Calculated properties

r2SCAN run on Cu2CdSiSe4 (I-42m), at 300 K finished: cubic forces at classical thermal displacements percent of harmonic = 21, four phonon percent of heat carrying phonons scattering = 17, tunnelling percent of conductivity = 3
r²SCAN+rVV10 run on Ba2ZnS3 (Pnma), at 300 K finished: cubic forces at classical thermal displacements percent of harmonic = 20, four phonon percent of heat carrying phonons scattering = 5, tunnelling percent of conductivity = 8
r2SCAN run on Sr5Si2N6 (C2/c), at 300 K finished: cubic forces at classical thermal displacements percent of harmonic = 14, four phonon percent of heat carrying phonons scattering = 16, tunnelling percent of conductivity = 20
r2SCAN run on BaTm2O4 (Pnma), 600 K finished: cubic forces at classical thermal displacements percent of harmonic = 21, four phonon percent of heat carrying phonons scattering = 8, tunnelling percent of conductivity = 15
r2SCAN run on Sr3Ga3TaSi2O14 (P321), 600 K finished: cubic forces at classical thermal displacements percent of harmonic = 21, four phonon percent of heat carrying phonons scattering = 23, tunnelling percent of conductivity = 52
r²SCAN+U run on Ba3CoSb2O9 (P-3m1), at 300 K finished: cubic forces at classical thermal displacements percent of harmonic = 16, four phonon percent of heat carrying phonons scattering = 8, tunnelling percent of conductivity = 9
r2SCAN run on SrBe2N2 (I4/mcm), 600 K finished: cubic forces at classical thermal displacements percent of harmonic = 20, four phonon percent of heat carrying phonons scattering = 14, tunnelling percent of conductivity = 6
r²SCAN+U run on Fe3Si2O8 (P21/c), 600 K finished: cubic forces at classical thermal displacements percent of harmonic = 20, four phonon percent of heat carrying phonons scattering = 8, tunnelling percent of conductivity = 20
r2SCAN run on Cu2HgO4 (I41/a), 600 K finished: cubic forces at classical thermal displacements percent of harmonic = 21, four phonon percent of heat carrying phonons scattering = 15, tunnelling percent of conductivity = 18
r2SCAN run on K3Tb(PO4)2 (P21/m), 600 K finished: cubic forces at classical thermal displacements percent of harmonic = 20, four phonon percent of heat carrying phonons scattering = 24, tunnelling percent of conductivity = 49
r2SCAN run on Li16Ta2ON8 (R-3), at 600 K finished: cubic forces at classical thermal displacements percent of harmonic = 23, four phonon percent of heat carrying phonons scattering = 10, tunnelling percent of conductivity = 42
r²SCAN+U+rVV10 run on NiCo3O8 (R-3m), 300 K finished: cubic forces at classical thermal displacements percent of harmonic = 12, four phonon percent of heat carrying phonons scattering = 3, tunnelling percent of conductivity = 1
r2SCAN run on cubic BAs (F-43m), at 300 K finished: cubic forces at classical thermal displacements percent of harmonic = 11, four phonon percent of heat carrying phonons scattering = 24, tunnelling percent of conductivity = 0.00
r2SCAN run on Gd3CuGeS7 (P63), 600 K finished: cubic forces at classical thermal displacements percent of harmonic = 24, four phonon percent of heat carrying phonons scattering = 13, tunnelling percent of conductivity = 20
r²SCAN+rVV10 run on chalcopyrite CdSnP2, 600 K finished: cubic forces at classical thermal displacements percent of harmonic = 25, four phonon percent of heat carrying phonons scattering = 29, tunnelling percent of conductivity = 2
r²SCAN+U run on Bi2NiAlO6 (R3), 600 K finished: cubic forces at classical thermal displacements percent of harmonic = 22, four phonon percent of heat carrying phonons scattering = 11, tunnelling percent of conductivity = 25
r2SCAN run on langasite-type Sr3Al3TaSi2O14, 600 K finished: cubic forces at classical thermal displacements percent of harmonic = 20, four phonon percent of heat carrying phonons scattering = 22, tunnelling percent of conductivity = 43
r²SCAN+rVV10 run on HfGeTe4 (Cmc21), at 300 K finished: cubic forces at classical thermal displacements percent of harmonic = 18, four phonon percent of heat carrying phonons scattering = 4, tunnelling percent of conductivity = 1
r2SCAN run on K3Y(BO3)2 (Pnnm), 300 K finished: cubic forces at classical thermal displacements percent of harmonic = 15
r2SCAN run on Ba6Y2W3O18 (R-3m), at 300 K finished: cubic forces at classical thermal displacements percent of harmonic = 16, four phonon percent of heat carrying phonons scattering = 15, tunnelling percent of conductivity = 25
r2SCAN run on Sm3SbO3 (C2/m), 600 K finished: cubic forces at classical thermal displacements percent of harmonic = 24, four phonon percent of heat carrying phonons scattering = 15, tunnelling percent of conductivity = 22
r2SCAN run on Li4TiO4 (Cmcm), 300 K finished: cubic forces at classical thermal displacements percent of harmonic = 19, four phonon percent of heat carrying phonons scattering = 7, tunnelling percent of conductivity = 7
r²SCAN+rVV10 run on Ba2SnSe3F2 (Pnma), 300 K finished: cubic forces at classical thermal displacements percent of harmonic = 21, four phonon percent of heat carrying phonons scattering = 6, tunnelling percent of conductivity = 10
r2SCAN run on Ba3Hf2O7 (I4/mmm), 600 K finished: cubic forces at classical thermal displacements percent of harmonic = 20, four phonon percent of heat carrying phonons scattering = 23, tunnelling percent of conductivity = 23
r²SCAN+rVV10 run on K2PtBr4 (P4/mmm), 300 K finished: cubic forces at classical thermal displacements percent of harmonic = 25, four phonon percent of heat carrying phonons scattering = 15, tunnelling percent of conductivity = 14
r2SCAN run on Dy2O2(CN2) (P-3m1), 600 K finished: cubic forces at classical thermal displacements percent of harmonic = 22, four phonon percent of heat carrying phonons scattering = 20, tunnelling percent of conductivity = 10
r²SCAN+rVV10 run on ZnIn2TeSe3 (P1), 300 K finished: cubic forces at classical thermal displacements percent of harmonic = 20, four phonon percent of heat carrying phonons scattering = 10, tunnelling percent of conductivity = 1
r²SCAN+rVV10 run on AuAlSe2 (P42/m), at 600 K finished: cubic forces at classical thermal displacements percent of harmonic = 29, four phonon percent of heat carrying phonons scattering = 16, tunnelling percent of conductivity = 9
r2SCAN run on Ag6GeO4(SO4) (I41/amd), at 300 K finished: cubic forces at classical thermal displacements percent of harmonic = 17
r²SCAN+rVV10 run on GaPSe3S (P1), 300 K finished: cubic forces at classical thermal displacements percent of harmonic = 16, four phonon percent of heat carrying phonons scattering = 10, tunnelling percent of conductivity = 1
r²SCAN+rVV10 run on Cd4Te3Se (Pmm2), at 300 K finished: cubic forces at classical thermal displacements percent of harmonic = 24, four phonon percent of heat carrying phonons scattering = 29, tunnelling percent of conductivity = 3
r²SCAN+rVV10 run on fluorite-type SrCl2 (Fm-3m), at 300 K finished: cubic forces at classical thermal displacements percent of harmonic = 23, four phonon percent of heat carrying phonons scattering = 11, tunnelling percent of conductivity = 7